Within r2SCAN+U, FeBiLaCaO₆ (Pc) is found to have a field gradient Vzz (Fe) of -0.85 ×10²¹ V/m² and a field gradient's asymmetry (Fe) of 0.86.

BiCoTi (F4̄3m) was studied in PBEsol+DMFT, where its largest lasting moment of a d shell in the paramagnet equals 0.042 μB and its largest instantaneous moment of a d shell equals 1.635 μB.

Within SOGGA, a neutral Pt interstitial in RbPtO6I (P312) (27-atom cell) is found to have a calculated widest gap near the Fermi level of 0.928 eV and a calculated gap between filled and empty levels of 0.928 eV.

Within r²SCAN, La3Ni2In3 (C2/m) is found to have an interband ε2 (3 eV) of 12 and an interband ε2 (5 eV) of 6.6.